## AgIn3P2Se2 (space group No. 115), neutral vacancy on the In sublattice (VIn), 2f site (0.5, 0.5, 0.26), under In-rich conditions
r²SCAN+rVV10 results
formation energy without structural relaxation: 4.59 eV

## dolomite-type B2CaO6Sn, neutral vacancy on the O sublattice (VO), O-rich limit
r2SCAN results
formation energy without structural relaxation: 6.31 eV
variation of the total magnetic moment: 0.0 μB

## CuO12P3TiZn (space group No. 161), neutral vacancy on the Ti sublattice (VTi), Ti-rich limit
r2SCAN results
formation energy without structural relaxation: 17.79 eV

## ordered BeTe0.6Se0.4 (space group No. 119), neutral vacancy on the Be sublattice (VBe), Wyckoff 4e, x = 0, y = 0, z = 0.2, beryllium-rich growth conditions
r2SCAN results
formation energy without structural relaxation: 2.49 eV